Computed values

Li4SrAs2 in R-3m / DFT (PBEsol) / cell volume V (hexagonal axes, Z = 3): 394.1 Å³
Ga2PAs in P3m1 / PET-OMAD-S (machine-learned potential) / cell volume V: 85.44 Å³ / number of atoms in the cell: 4
rock-salt HfC in Fm-3m / DFT (PBE) / cell volume V (8 atoms): 99.83 Å³
VInAs in C2 / DFT (PBEsol) / cell volume V (Z = 6): 316.3 Å³
T2-MgAl2C2 / DFT (PBE) / cell volume V: 58.14 Å³ / number of atoms in the cell: 5 / volume per atom: 11.63 Å³
Sn2GeSeTe2 in P-3m1 / BLYP / cell volume V: 191.9 Å³ / number of formula units Z: 1
MgCdZn2Se4 in I-42m / PET-MAD-S 1.6+D3(BJ) (machine-learned potential) / cell volume V (16 atoms): 393.3 Å³ / volume per atom: 24.58 Å³
Pd2Au8Sn in C2/m / r2SCAN meta-GGA / cell volume V (Z = 2): 384.3 Å³ / volume per atom: 17.47 Å³
Ba3SrSn2S8 in C2 / DFT (PBEsol) / cell volume V: 797.3 Å³ / number of atoms in the cell: 28
HfZrPd2Ge2 in Pmn2_1 / PET-OMat-S+D3(BJ) (machine-learned potential) / cell volume V: 199.7 Å³ / number of formula units Z: 2
Na2SmSbS4 in P2/m / r2SCAN meta-GGA / cell volume V: 186.2 Å³ / number of atoms in the cell: 8
BaBe3O4 in P-62c / DFT (PBE) / cell volume V (Z = 2): 177.6 Å³